First-principles data

Mg2Co5B4 (Fmmm) by r2SCAN (remark: metallic, and in good metals electrons carry most of the heat) -> bulk over shear modulus 1.78, longitudinal sound speed 7.45 km/s, transverse sound speed 4.22 km/s, mean sound speed 4.69 km/s, Debye temperature 645 K, minimum lattice thermal conductivity 1.9 W/(m K)